DFT results

formula & symmetry & theory & formation enthalpy [eV per atom] \\
\hline
cesium silver mercury chloride Cs2AgHgCl5 & Cmc21, No. 36 & r²SCAN+rVV10 & -1.47 \\